Calculated properties

crystal	theory	remark	result
B₂₁.₂Si₁₈.₈O₄₀.₈N₁₉.₂ glass	r2SCAN+rVV10	a learned potential made the glass; the cells have voids	harmonic vibrational heat capacity per unit mass at 100 K 0.259 kJ/(kg K); harmonic vibrational heat capacity per unit mass at 150 K 0.414 kJ/(kg K); harmonic vibrational heat capacity per unit mass at 200 K 0.555 kJ/(kg K); harmonic vibrational heat capacity per unit mass at 250 K 0.680 kJ/(kg K); harmonic vibrational heat capacity per unit mass at 300 K 0.789 kJ/(kg K); harmonic vibrational heat capacity per unit mass at 400 K 0.963 kJ/(kg K)
amorphous Si9Te62Se29	r2SCAN+rVV10	a learned potential made the glass	harmonic vibrational heat capacity per unit mass at 100 K 0.183 kJ/(kg K); harmonic vibrational heat capacity per unit mass at 150 K 0.206 kJ/(kg K); harmonic vibrational heat capacity per unit mass at 200 K 0.217 kJ/(kg K); harmonic vibrational heat capacity per unit mass at 250 K 0.224 kJ/(kg K); harmonic vibrational heat capacity per unit mass at 300 K 0.228 kJ/(kg K); harmonic vibrational heat capacity per unit mass at 400 K 0.232 kJ/(kg K)
Sn₂₂.₈Zn₁₅.₈O₆₁.₄ glass	r2SCAN+rVV10	a learned potential made the glass	harmonic vibrational heat capacity per unit mass at 100 K 0.177 kJ/(kg K); harmonic vibrational heat capacity per unit mass at 150 K 0.260 kJ/(kg K); harmonic vibrational heat capacity per unit mass at 200 K 0.325 kJ/(kg K); harmonic vibrational heat capacity per unit mass at 250 K 0.372 kJ/(kg K); harmonic vibrational heat capacity per unit mass at 300 K 0.407 kJ/(kg K); harmonic vibrational heat capacity per unit mass at 400 K 0.451 kJ/(kg K)
Si₂₂.₅Sr₁₃.₆Ba₂.₇O₆₁.₂ glass	r2SCAN+rVV10	a learned potential made the glass	harmonic vibrational heat capacity per unit mass at 100 K 0.243 kJ/(kg K); harmonic vibrational heat capacity per unit mass at 150 K 0.344 kJ/(kg K); harmonic vibrational heat capacity per unit mass at 200 K 0.422 kJ/(kg K); harmonic vibrational heat capacity per unit mass at 250 K 0.484 kJ/(kg K); harmonic vibrational heat capacity per unit mass at 300 K 0.534 kJ/(kg K); harmonic vibrational heat capacity per unit mass at 400 K 0.608 kJ/(kg K)
germanium-arsenic-tellurium-selenium glass (25 at.% Ge, 14 at.% As, 6 at.% Te and 55 at.% Se)	r2SCAN+rVV10	a learned potential made the glass	harmonic vibrational heat capacity per unit mass at 500 K 0.307 kJ/(kg K); harmonic vibrational heat capacity per unit mass at 600 K 0.308 kJ/(kg K)
germanium-silicon-tellurium-selenium glass (24 at.% Ge, 10 at.% Si, 25 at.% Te and 41 at.% Se)	r2SCAN+rVV10	a learned potential made the glass	harmonic vibrational heat capacity per unit mass at 100 K 0.201 kJ/(kg K); harmonic vibrational heat capacity per unit mass at 150 K 0.238 kJ/(kg K); harmonic vibrational heat capacity per unit mass at 200 K 0.258 kJ/(kg K); harmonic vibrational heat capacity per unit mass at 250 K 0.269 kJ/(kg K); harmonic vibrational heat capacity per unit mass at 300 K 0.276 kJ/(kg K); harmonic vibrational heat capacity per unit mass at 400 K 0.284 kJ/(kg K)
Al₂₈.₈Mg₁₀.₈B₇.₅O₂₈N₂₄.₈ glass	r2SCAN+rVV10	a learned potential made the glass	harmonic vibrational heat capacity per unit mass at 100 K 0.233 kJ/(kg K); harmonic vibrational heat capacity per unit mass at 150 K 0.414 kJ/(kg K); harmonic vibrational heat capacity per unit mass at 200 K 0.575 kJ/(kg K); harmonic vibrational heat capacity per unit mass at 250 K 0.708 kJ/(kg K); harmonic vibrational heat capacity per unit mass at 300 K 0.815 kJ/(kg K); harmonic vibrational heat capacity per unit mass at 400 K 0.966 kJ/(kg K)
glassy zirconium-copper-aluminum (54 at.% Zr, 28 at.% Cu and 18 at.% Al)	r2SCAN	a learned potential made the glass	harmonic vibrational heat capacity per unit mass at 100 K 0.225 kJ/(kg K); harmonic vibrational heat capacity per unit mass at 150 K 0.279 kJ/(kg K); harmonic vibrational heat capacity per unit mass at 200 K 0.305 kJ/(kg K); harmonic vibrational heat capacity per unit mass at 250 K 0.319 kJ/(kg K); harmonic vibrational heat capacity per unit mass at 300 K 0.327 kJ/(kg K); harmonic vibrational heat capacity per unit mass at 400 K 0.335 kJ/(kg K)
amorphous Si92N8 at 2.439 g/cm³	r2SCAN+rVV10	a learned potential made the glass	harmonic vibrational heat capacity per unit mass at 100 K 0.283 kJ/(kg K); harmonic vibrational heat capacity per unit mass at 150 K 0.446 kJ/(kg K); harmonic vibrational heat capacity per unit mass at 200 K 0.571 kJ/(kg K); harmonic vibrational heat capacity per unit mass at 250 K 0.659 kJ/(kg K); harmonic vibrational heat capacity per unit mass at 300 K 0.720 kJ/(kg K); harmonic vibrational heat capacity per unit mass at 400 K 0.796 kJ/(kg K)
amorphous As16P5Se79	r2SCAN+rVV10	a learned potential made the glass	harmonic vibrational heat capacity per unit mass at 500 K 0.322 kJ/(kg K); harmonic vibrational heat capacity per unit mass at 600 K 0.324 kJ/(kg K)
Si₁₉.₄P₉.₇Al₃.₂O₆₇.₇ glass	r2SCAN+rVV10	a learned potential made the glass	harmonic vibrational heat capacity per unit mass at 100 K 0.270 kJ/(kg K); harmonic vibrational heat capacity per unit mass at 150 K 0.418 kJ/(kg K); harmonic vibrational heat capacity per unit mass at 200 K 0.542 kJ/(kg K); harmonic vibrational heat capacity per unit mass at 250 K 0.647 kJ/(kg K); harmonic vibrational heat capacity per unit mass at 300 K 0.735 kJ/(kg K); harmonic vibrational heat capacity per unit mass at 400 K 0.870 kJ/(kg K)
amorphous C80B15Si5 at 2.049 g/cm³	r2SCAN+rVV10	a learned potential made the glass	harmonic vibrational heat capacity per unit mass at 500 K 1.30 kJ/(kg K); harmonic vibrational heat capacity per unit mass at 600 K 1.45 kJ/(kg K)